r²SCAN run on monoclinic K2Zn2Si8O19 (space group C2, no. 5), at 300 K finished: volumetric heat capacity at constant volume = 2.01 MJ/(m³ K)